NiCoS2 (P-4m2), +1.5% uniaxial strain along [100], other dimensions held
functional: rVV10
DOS near E$_F$ (about ±0.4 eV): 1.013 states/eV per atom
maximum zone-centre phonon frequency ω$_{max}$ of the modelled cell: 316.7 cm^-1
largest local magnetic moment (spin contribution): 1.308 μB
elastic strain energy: 1.557 meV atom⁻¹
longitudinal stress in uniaxial tension (+) or compression (−): 1.707 GPa